Calculated properties

Calculations on cubic Ra2ZrSnO6 (Fm-3m, No. 225) with DFT (r2SCAN) yield a lowest optical phonon at the zone centre (negative if imaginary) of 96.93 cm⁻¹, a mean electronic relative permittivity of 4.378, a long-wavelength refractive index (mean over directions) of 2.092 and a birefringence (extraordinary less ordinary index) of 0.000.
With r2SCAN+rVV10, we obtain for rhombohedral GeHgSe2 (R3m, No. 160) (lattice parameters set to SnHgSe2 values) a lowest optical phonon at the zone centre (negative if imaginary) of 27.40 cm⁻¹.
With rVV10, we obtain for rhombohedral Ge2InSbSe5 (R3m, No. 160) (lattice parameters set to Ge2BiSbSe5 values) a lowest optical phonon at the zone centre (negative if imaginary) of 10.94 cm⁻¹.
With DFT (r2SCAN), we obtain for In3Ga3Sb2P4 (Cm) a lowest optical phonon at the zone centre (negative if imaginary) of 35.12 cm⁻¹.